Calculated properties

HSE06 gives a neutral Se vacancy in YInSe3 in R-3 (30-atom cell, from the pure elements) (remark: doubtful: it includes the strain energy of another functional's geometry) a defect formation energy of 2.36 eV.
PET-OMAD-S (machine-learned potential) gives a neutral Tl vacancy in NaLa$_2$TlTe$_4$ in No. 10 (32-atom supercell, referenced to the pure elements) a defect formation energy of 0.75 eV.